formula	space group	method	remark	result
Ni3Pt	Fm-3m	LDA	-	total magnetic moment per formula unit 0.00 μB
NaScBr4	C2/c	r²SCAN	-	net moment 0.00 μB/formula unit
RhMn3Te8	R-3m	HSE06	-	magnetic moment per formula unit 8.77 μB
Li4Pr3Sn4	Immm	r²SCAN	4f moments left out	net magnetic moment 0.00 μB per formula unit